DFT results

With r2SCAN+rVV10, we obtain for Mn2Se3S (space group Pm, no. 6) an E_exf of 20.3 meV/Å², an E_exf per atom of 72 meV per atom, a vacuum level shift ΔE_vac across the layer of 0.23 eV and a net magnetic moment of the monolayer of 6 μB per formula unit.

With HSE06+SOC, we obtain for Pd4ZrHf2Sb4 (space group I-42m, no. 121) an intrinsic Seebeck coefficient at 600 K with DOS scattering of -171 μV K⁻¹ and an intrinsic Seebeck coefficient at 900 K with DOS scattering of -87 μV K⁻¹.

With r2SCAN, we obtain for Rh2TbGe2 (space group I4/mmm, no. 139) a phonon free energy at 50 K of 30 meV per atom, a phonon free energy at 100 K of 26 meV per atom, a phonon free energy at 200 K of 7 meV per atom, a phonon free energy at 298 K of -24 meV per atom, a phonon free energy at 600 K of -160 meV per atom and a phonon free energy at 1000 K of -400 meV per atom.

Calculations on BiScTeO6 (space group P-31c) with r2SCAN shifted to the HSE06 gap+SOC yield an E_onset (direct absorption, α = 1/μm) of 3.30 eV, a calculated absorption onset energy minus bandgap of 0.13 eV, an E_onset (direct absorption, α = 10/μm) of 3.91 eV, a direct optical absorption coefficient α at λ = 589 nm of 0.00 per μm and a photovoltaic efficiency limit of a 0.5 μm film from direct optical transitions of 2.2 %.